First-principles data

Q: What does vdW-DF3-opt2 give for AgCo2Ta2 (P4/mbm, #127)?
A: The volume of the unit cell (10 atoms) is 144.7 Å³.

Task: estimate the DFT-r2SCAN result for ZnBe3Mo4N8 (Pm).
Answer: volume of the unit cell 147.5 Å³ and number of formula units Z 1

Task: estimate the r2SCAN+rVV10 result for Pb2CsI5 (I4/mcm, #140).
Answer: volume of the unit cell (Z = 4) 1290 Å³

Q: What does r2SCAN+U give for BaZnCoF6 (C2/c)?
A: The volume of the unit cell is 559.4 Å³, the number of atoms in the cell is 36 and the volume per atom is 15.54 Å³.

Task: estimate the revTPSS result for In2Cu2AuPdZr2 (P-4m2, #115).
Answer: volume of the unit cell (8 atoms) 137.5 Å³ and volume per atom 17.19 Å³

Task: estimate the DFT (LDA) result for SnGe (P6_3mc, #186).
Answer: volume of the unit cell 110.3 Å³ and number of atoms in the cell 4

Task: estimate the DFT-HSE06 result for rhombohedral NiLaO3.
Answer: volume of the unit cell (hexagonal axes, 30 atoms) 330.0 Å³

Task: estimate the DFT-HSE06 result for LiAg2SbSe4 (P-42m).
Answer: volume of the unit cell (Z = 1) 284.7 Å³ and volume per atom 35.59 Å³